When the cubic MgPtIn (111) surface (F4̄3m) is calculated with RPBE (remark: on the Mg side of (111), O next to Mg, H to Pt), the barrier to splitting adsorbed H2O in RPBE is 0.46 eV, the transition-state energy for splitting H2O in RPBE is -0.07 eV and the energy of H2O's fragments side by side in RPBE is -0.56 eV.